Calculated properties

With HSE06, we obtain for a pair made of a vacancy on the Zn sublattice and a Sn-on-Ga substitution in indium gallium zinc oxide (InGaZnO₄) (P2/m) (ordered alloy) (remark: the host may rearrange around Sn_Ga–v_Zn(+2); a lower state of Sn_Ga–v_Zn(+2) may be missing) a metastable ε(+/2+) − E_v of 1.02 eV and a metastable E_c − ε(+/2+) of 1.96 eV.
Calculations on a pair made of a Na-on-Cu substitution and a Cl-on-O substitution in cuprite (Cu₂O) with HSE06 (remark: Cl_O–Na_Cu(-1) has rearranged away from the named sites) yield a metastable ε(-/0) − E_v of 1.25 eV and a metastable E_c − ε(-/0) of 0.78 eV.
With r²SCAN, we obtain for Sc on Hf's site next to W on Hf's site in HfZrO4 (Pc) (an ordered alloy) (remark: some electrons of Sc_Hf–W_Hf(-4) may be the host's own) a metastable ε(4-/3-) − E_v of 4.24 eV.
With HSE06, we obtain for a pair made of a Be-on-Al substitution and a Be-on-Al substitution in aluminum nitride (AlN) (remark: the host may rearrange around Be_Al–Be_Al(+1)) a metastable ε(0/+) − E_v of 0.90 eV and a metastable E_c − ε(0/+) of 4.70 eV.
Calculations on a pair made of a native O interstitial and a Si-on-Hf substitution in ferroelectric orthorhombic HfO₂ with r²SCAN yield a metastable ε(-/0) − E_v of 1.79 eV, a metastable ε(2-/-) − E_v of 1.07 eV and a metastable ε(3-/2-) − E_v of 4.83 eV.
With r²SCAN, we obtain for a pair made of a vacancy on the O sublattice and a vacancy on the O sublattice in alpha-Al₂O₃ (R-3c) (remark: v_O–v_O(-4) may not be converged; the host may rearrange around v_O–v_O(-4)) a metastable ε(4-/3-) − E_v of 7.38 eV.